Simulation summary

NaSmCl4 (P-1)
functional: r2SCAN+rVV10
mean Bader charge (Na): 0.90 e
mean Bader charge (Sm): 2.14 e
mean Bader charge (Cl): -0.76 e

Ta4SiTe4 (Pbam)
functional: r2SCAN+rVV10
mean Bader charge (Ta): 1.02 e
mean Bader charge (Si): -1.18 e
mean Bader charge (Te): -0.72 e

Sn2Au15Ca2 (R-3m)
functional: r2SCAN meta-GGA
mean Bader charge (Ca): 1.53 e
mean Bader charge (Au): -0.27 e
mean Bader charge (Sn): 0.46 e

Au3Sn2Ge2 (C2/m)
functional: r2SCAN meta-GGA
mean Bader charge (Au): -0.67 e
mean Bader charge (Sn): 0.78 e
mean Bader charge (Ge): 0.22 e

Au3Ce3Sb4 (I-43d)
functional: r2SCAN+rVV10
mean Bader charge (Ce): 1.60 e
mean Bader charge (Au): -1.02 e
mean Bader charge (Sb): -0.44 e

PaFr3Te4 (Cmmm)
functional: r2SCAN+rVV10
mean Bader charge (Fr): 0.76 e
mean Bader charge (Pa): 1.93 e
mean Bader charge (Te): -1.05 e

CuBaSi (P213)
functional: r2SCAN meta-GGA
mean Bader charge (Ba): 1.19 e
mean Bader charge (Cu): -0.50 e
mean Bader charge (Si): -0.69 e

Na8CmSi6O18 (R-3m)
functional: r2SCAN meta-GGA
mean Bader charge (Na): 0.89 e
mean Bader charge (Cm): 2.43 e
mean Bader charge (Si): 3.32 e
mean Bader charge (O): -1.64 e